Rh2O3 (space group Pbcn), electrons; HSE06 with spin–orbit coupling; Seebeck coefficient at 600 K (doping 1e+18 per cm³): -751 μV/K; Seebeck coefficient at 600 K (doping 1e+19 per cm³): -553 μV/K; Seebeck coefficient at 600 K (doping 1e+20 per cm³): -356 μV/K; Seebeck coefficient at 600 K (doping 1e+21 per cm³): -173 μV/K
AlCu$_{2}$BS$_{4}$ (space group I$\bar{4}$), electrons in the conduction band; r²SCAN with spin–orbit coupling; Seebeck coefficient at 600 K (doping 1e+18 per cm³): -505 μV/K; Seebeck coefficient at 600 K (doping 1e+19 per cm³): -311 μV/K; Seebeck coefficient at 600 K (doping 1e+20 per cm³): -152 μV/K; Seebeck coefficient at 600 K (doping 1e+21 per cm³): -87 μV/K
LiAlCl4 (space group P21/c), electrons; r²SCAN with spin–orbit coupling; Seebeck coefficient at 600 K (doping 1e+18 per cm³): -494 μV/K; Seebeck coefficient at 600 K (doping 1e+19 per cm³): -298 μV/K; Seebeck coefficient at 600 K (doping 1e+20 per cm³): -124 μV/K
K4P3 (space group Cmcm), holes; r²SCAN with spin–orbit coupling (remark: The undoped crystal's own electrons and holes change the coefficient by 10 μV/K or more up to 10²¹ per cm³ at 300 K, up to 10²¹ at 600 K and up to 10²¹ at 900 K, and the second set's often at heavier doping and lower temperature too. Those values, of which some even have their sign reversed, hang on the overlap, and on giving electrons and holes the same relaxation time. r2SCAN can close a real gap. HSE06 gives these bands no gap); Seebeck coefficient at 600 K (doping 1e+20 per cm³): 2 μV/K; Seebeck coefficient at 600 K (doping 1e+21 per cm³): -2 μV/K
Na3SnSi3O9F (space group C2/m), electrons; HSE06 with spin–orbit coupling; Seebeck coefficient at 600 K (doping 1e+18 per cm³): -498 μV/K; Seebeck coefficient at 600 K (doping 1e+19 per cm³): -303 μV/K; Seebeck coefficient at 600 K (doping 1e+20 per cm³): -127 μV/K
ordered AgSn$_{0.5}$Si$_{0.5}$Te$_{2}$ (space group Fmm2), positive charge carriers (holes); r²SCAN with spin–orbit coupling (remark: The undoped crystal's own electrons and holes change the coefficient by 10 μV/K or more up to 10¹⁸ per cm³ at 600 K and up to 10¹⁹ at 900 K, and the second set's often at heavier doping and lower temperature too. Those values, of which some even have their sign reversed, hang on the gap, and on giving electrons and holes the same relaxation time. r2SCAN usually makes a gap too narrow. HSE06 gives these bands a gap of 0.70 eV); Seebeck coefficient at 600 K (doping 1e+18 per cm³): 358 μV/K; Seebeck coefficient at 600 K (doping 1e+19 per cm³): 417 μV/K; Seebeck coefficient at 600 K (doping 1e+20 per cm³): 234 μV/K; Seebeck coefficient at 600 K (doping 1e+21 per cm³): 90 μV/K
Cu2WSe4 (space group P-42m), electrons; r²SCAN with spin–orbit coupling (remark: The undoped crystal's own electrons and holes change the coefficient by 10 μV/K or more up to 10¹⁸ per cm³ at 900 K, and the second set's often at heavier doping and lower temperature too. Those values hang on the gap, and on giving electrons and holes the same relaxation time. r2SCAN usually makes a gap too narrow. HSE06 gives these bands a gap of 1.59 eV); Seebeck coefficient at 600 K (doping 1e+18 per cm³): -650 μV/K; Seebeck coefficient at 600 K (doping 1e+19 per cm³): -452 μV/K; Seebeck coefficient at 600 K (doping 1e+20 per cm³): -257 μV/K; Seebeck coefficient at 600 K (doping 1e+21 per cm³): -92 μV/K
Zn$_{3}$TeSe$_{2}$ (space group Cc), positive charge carriers (holes); r²SCAN with spin–orbit coupling; Seebeck coefficient at 600 K (doping 1e+18 per cm³): 583 μV/K; Seebeck coefficient at 600 K (doping 1e+19 per cm³): 387 μV/K; Seebeck coefficient at 600 K (doping 1e+20 per cm³): 206 μV/K; Seebeck coefficient at 600 K (doping 1e+21 per cm³): 77 μV/K
AlLaBaO$_{4}$ (space group P2$_{1}$2$_{1}$2$_{1}$), positive charge carriers (holes); r²SCAN with spin–orbit coupling; Seebeck coefficient at 600 K (doping 1e+18 per cm³): 808 μV/K; Seebeck coefficient at 600 K (doping 1e+19 per cm³): 610 μV/K; Seebeck coefficient at 600 K (doping 1e+20 per cm³): 411 μV/K; Seebeck coefficient at 600 K (doping 1e+21 per cm³): 213 μV/K
V$_{2}$ZrCaO$_{8}$ (space group I$\bar{4}$m2), electrons in the conduction band; r²SCAN with spin–orbit coupling; Seebeck coefficient at 600 K (doping 1e+18 per cm³): -583 μV/K; Seebeck coefficient at 600 K (doping 1e+19 per cm³): -386 μV/K; Seebeck coefficient at 600 K (doping 1e+20 per cm³): -197 μV/K; Seebeck coefficient at 600 K (doping 1e+21 per cm³): -62 μV/K
Mg$_{3}$SeS$_{2}$ (space group Immm), electrons in the conduction band; r²SCAN with spin–orbit coupling; Seebeck coefficient at 600 K (doping 1e+18 per cm³): -542 μV/K; Seebeck coefficient at 600 K (doping 1e+19 per cm³): -346 μV/K; Seebeck coefficient at 600 K (doping 1e+20 per cm³): -162 μV/K; Seebeck coefficient at 600 K (doping 1e+21 per cm³): -47 μV/K
Y$_{2}$BaS$_{4}$ (space group Pnma), electrons in the conduction band; r²SCAN with spin–orbit coupling; Seebeck coefficient at 600 K (doping 1e+18 per cm³): -521 μV/K; Seebeck coefficient at 600 K (doping 1e+19 per cm³): -325 μV/K; Seebeck coefficient at 600 K (doping 1e+20 per cm³): -145 μV/K
Sc$_{2}$Sr$_{3}$TeO$_{9}$ (space group P$\bar{3}$m1), electrons in the conduction band; r²SCAN with spin–orbit coupling; Seebeck coefficient at 600 K (doping 1e+18 per cm³): -727 μV/K; Seebeck coefficient at 600 K (doping 1e+19 per cm³): -529 μV/K; Seebeck coefficient at 600 K (doping 1e+20 per cm³): -335 μV/K; Seebeck coefficient at 600 K (doping 1e+21 per cm³): -154 μV/K
TaCuSrS$_{4}$ (space group P2$_{1}$/m), electrons in the conduction band; r²SCAN with spin–orbit coupling; Seebeck coefficient at 600 K (doping 1e+18 per cm³): -762 μV/K; Seebeck coefficient at 600 K (doping 1e+19 per cm³): -564 μV/K; Seebeck coefficient at 600 K (doping 1e+20 per cm³): -366 μV/K; Seebeck coefficient at 600 K (doping 1e+21 per cm³): -169 μV/K
BaMgSe$_{2}$O$_{8}$ (space group R$\bar{3}$), positive charge carriers (holes); HSE06 with spin–orbit coupling (remark: The holes are so heavy that they may hop rather than move in bands, which the calculation assumes); Seebeck coefficient at 600 K (doping 1e+18 per cm³): 839 μV/K; Seebeck coefficient at 600 K (doping 1e+19 per cm³): 641 μV/K; Seebeck coefficient at 600 K (doping 1e+20 per cm³): 443 μV/K; Seebeck coefficient at 600 K (doping 1e+21 per cm³): 250 μV/K
rhombohedral neodymium aluminate, electrons in the conduction band; r²SCAN with spin–orbit coupling; Seebeck coefficient at 600 K (doping 1e+18 per cm³): -627 μV/K; Seebeck coefficient at 600 K (doping 1e+19 per cm³): -430 μV/K; Seebeck coefficient at 600 K (doping 1e+20 per cm³): -236 μV/K; Seebeck coefficient at 600 K (doping 1e+21 per cm³): -75 μV/K
ordered CuIn$_{0.5}$Ga$_{0.5}$S$_{2}$ (space group I$\bar{4}$2m), electrons in the conduction band; HSE06 with spin–orbit coupling; Seebeck coefficient at 600 K (doping 1e+18 per cm³): -364 μV/K; Seebeck coefficient at 600 K (doping 1e+19 per cm³): -180 μV/K; Seebeck coefficient at 600 K (doping 1e+20 per cm³): -60 μV/K
NaKS$_{2}$O$_{7}$ (space group P$\bar{1}$), positive charge carriers (holes); HSE06 with spin–orbit coupling (remark: The holes are so heavy that they may hop rather than move in bands, which the calculation assumes); Seebeck coefficient at 600 K (doping 1e+18 per cm³): 843 μV/K; Seebeck coefficient at 600 K (doping 1e+19 per cm³): 644 μV/K; Seebeck coefficient at 600 K (doping 1e+20 per cm³): 446 μV/K; Seebeck coefficient at 600 K (doping 1e+21 per cm³): 247 μV/K
Sn$_{2}$Sb$_{2}$Te$_{5}$ (space group P$\bar{3}$m1), electrons in the conduction band; r²SCAN with spin–orbit coupling (remark: The undoped crystal's own electrons and holes change the coefficient by 10 μV/K or more up to 10¹⁸ per cm³ at 300 K, up to 10¹⁹ at 600 K and up to 10²⁰ at 900 K, and the second set's often at heavier doping and lower temperature too. Those values, of which some even have their sign reversed, hang on the gap, and on giving electrons and holes the same relaxation time. r2SCAN usually makes a gap too narrow. HSE06 gives these bands a gap of 0.15 eV); Seebeck coefficient at 600 K (doping 1e+18 per cm³): 148 μV/K; Seebeck coefficient at 600 K (doping 1e+20 per cm³): -123 μV/K
pekovite (SrSi$_{2}$B$_{2}$O$_{8}$), positive charge carriers (holes); r²SCAN with spin–orbit coupling (remark: The holes are so heavy that they may hop rather than move in bands, which the calculation assumes); Seebeck coefficient at 600 K (doping 1e+18 per cm³): 858 μV/K; Seebeck coefficient at 600 K (doping 1e+19 per cm³): 660 μV/K; Seebeck coefficient at 600 K (doping 1e+20 per cm³): 461 μV/K; Seebeck coefficient at 600 K (doping 1e+21 per cm³): 262 μV/K
ScBiS$_{3}$ (space group P2$_{1}$/m), positive charge carriers (holes); r²SCAN with spin–orbit coupling (remark: The undoped crystal's own electrons and holes change the coefficient by 10 μV/K or more up to 10¹⁸ per cm³ at 900 K, and the second set's often at heavier doping and lower temperature too. Those values hang on the gap, and on giving electrons and holes the same relaxation time. r2SCAN usually makes a gap too narrow. HSE06 gives these bands a gap of 1.39 eV); Seebeck coefficient at 600 K (doping 1e+18 per cm³): 600 μV/K; Seebeck coefficient at 600 K (doping 1e+19 per cm³): 403 μV/K; Seebeck coefficient at 600 K (doping 1e+20 per cm³): 210 μV/K; Seebeck coefficient at 600 K (doping 1e+21 per cm³): 50 μV/K
copper vanadium selenide (space group P$\bar{4}$3m), electrons in the conduction band; r²SCAN with spin–orbit coupling (remark: The undoped crystal's own electrons and holes change the coefficient by 10 μV/K or more up to 10¹⁹ per cm³ at 900 K, and the second set's often at heavier doping and lower temperature too. Those values, of which some even have their sign reversed, hang on the gap, and on giving electrons and holes the same relaxation time. r2SCAN usually makes a gap too narrow. HSE06 gives these bands a gap of 1.69 eV); Seebeck coefficient at 600 K (doping 1e+18 per cm³): -764 μV/K; Seebeck coefficient at 600 K (doping 1e+19 per cm³): -572 μV/K; Seebeck coefficient at 600 K (doping 1e+20 per cm³): -374 μV/K; Seebeck coefficient at 600 K (doping 1e+21 per cm³): -187 μV/K
PtBaGe (space group P2$_{1}$3), electrons in the conduction band; r²SCAN with spin–orbit coupling (remark: The undoped crystal's own electrons and holes change the coefficient by 10 μV/K or more up to 10²¹ per cm³ at 300 K, up to 10²¹ at 600 K and up to 10²¹ at 900 K, and the second set's often at heavier doping and lower temperature too. Those values, of which some even have their sign reversed, hang on the overlap, and on giving electrons and holes the same relaxation time. HSE06 gives these bands no gap); Seebeck coefficient at 600 K (doping 1e+18 per cm³): 11 μV/K; Seebeck coefficient at 600 K (doping 1e+19 per cm³): 11 μV/K; Seebeck coefficient at 600 K (doping 1e+20 per cm³): 10 μV/K; Seebeck coefficient at 600 K (doping 1e+21 per cm³): 7 μV/K
Bi$_{2}$CaO$_{4}$ (space group C2/c), positive charge carriers (holes); r²SCAN with spin–orbit coupling (remark: The holes are so heavy that they may hop rather than move in bands, which the calculation assumes); Seebeck coefficient at 600 K (doping 1e+18 per cm³): 752 μV/K; Seebeck coefficient at 600 K (doping 1e+19 per cm³): 554 μV/K; Seebeck coefficient at 600 K (doping 1e+20 per cm³): 356 μV/K; Seebeck coefficient at 600 K (doping 1e+21 per cm³): 160 μV/K